Calculated properties

* Ti₃RhC (titanium rhodium carbide) (No. 74): r2SCAN meta-GGA unscreened free-electron (Drude) plasma energy 3.36 eV, lowest of the three principal unscreened plasma energies 3.25 eV, energy of the lowest plasmon mode 11.65 eV, solar absorptance αs (opaque) 48 %, T_vis of a 10 nm film 26 %, spectral extent of optical hyperbolicity 0.00 eV
* La₃AsS₃ (No. 11), +1.6% uniaxial strain along [001]: DFT (PBEsol) mean atomic volume 28.2 Å³ per atom
* K₃NaPu₂O₆ (potassium sodium plutonium oxide) (No. 12): r2SCAN meta-GGA E above hull 0.0 meV per atom, E_coh 4.84 eV/atom, calculated density 6.12 g/cc, energy of formation including the spin-orbit interaction -2.600 eV/atom
* Ga₂NpF₆ (gallium neptunium fluoride) (No. 164): r2SCAN+rVV10 E above hull 288 meV per atom, E_coh 4.71 eV/atom, calculated density 4.56 g/cc
* CdInSbTe (No. 160), V_{Te}, in the growth that favours it most: r2SCAN+rVV10 with HSE06 band edges (remark: further charges may be stable) energy of formation for net charge +2 with the electron chemical potential at the VBM 1.05 eV, energy of formation for net charge +1 with the electron chemical potential at the VBM 1.58 eV, energy of formation for net charge 0 with the electron chemical potential at the VBM 1.53 eV
* Ba₂RuF₈ (barium ruthenium fluoride) (No. 12): r2SCAN meta-GGA (remark: elastically unstable) elastic stiffness constant C46 6.3 GPa
* Al₄GeS₇ (No. 31), electrons: HSE06 with spin–orbit coupling thermopower S with 1e+18 carriers/cm³ at 300 K -552 μV/K, thermopower S with 1e+19 carriers/cm³ at 300 K -357 μV/K, thermopower S with 1e+20 carriers/cm³ at 300 K -179 μV/K, thermopower S with 1e+21 carriers/cm³ at 300 K -67 μV/K
* intermetallic YPd₂Ga₅ (No. 71): r2SCAN meta-GGA shortest Pd–Ga distance 2.46 angstrom, shortest Y–Pd distance 3.16 angstrom
* Sc₁₀Bi₃Te₃ (scandium bismuth telluride) (No. 189): r2SCAN meta-GGA modulus of elasticity in shear 35.1 GPa, elastic modulus (E) 90.6 GPa, ν 0.29, calculated density 6.43 g/cc, bulk modulus 72.3 GPa, universal elastic anisotropy index 0.34
* NiZr₂N₂ (nickel zirconium nitride) (No. 139): r2SCAN meta-GGA bare plasma frequency ωpl 4.75 eV, RMS Fermi velocity 5.14 ×10⁵ m/s, ρ0λ product 12.0 ×10⁻¹⁶ Ω m², minimum plasma frequency 3.59 eV, max. plasma freq. 5.23 eV, electrical resistivity times electron mean free path (ρ·λ) for transport along the best axis 10.5 ×10⁻¹⁶ Ω m²
* K₄CrO₄(NO₃)₂ (No. 14): r2SCAN with spin–orbit coupling spin-orbit-induced spin splitting in the valence band 0.00 meV, spin-splitting parameter α of the valence band 0.00 eV Å, CB spin splitting 0.00 meV, spin-splitting strength α in the conduction band 0.00 eV Å
* intermetallic Rh₃Pt₅ (No. 65): r2SCAN meta-GGA Rh 4d projected DOS at the Fermi level (states/eV per Rh atom) 1.94, Pt 5d projected DOS at the Fermi level (states/eV per Pt atom) 1.24
* MgHf2O5 (Cmcm): r2SCAN meta-GGA electron m* (∥ a) 0.61 mₑ, electron effective mass along the b axis 0.64 mₑ, electron effective mass along the c axis 0.72 mₑ
* Mg on SiGe(001): r2SCAN with HSE06 band edges electron barrier height 0.336 eV, hole barrier height 0.698 eV
* ScCoIrSi₂ (scandium cobalt iridium silicide) (No. 119): r2SCAN meta-GGA magnitude of the Co quadrupole coupling constant 21.5 MHz, maximum cobalt nuclear quadrupole resonance (NQR) frequency 4.62 MHz, EFG Vzz (Si) -0.87 ×10²¹ V/m²
* MgVSi2O6 (C2/c): r2SCAN+U shifted to the HSE06 gap 589 nm refractive index along an indicatrix axis inclined at 9° to a 1.70, index of refraction for b-polarized light (589 nm) 1.71, refractive index at 589 nm nearly normal to the ab plane 1.72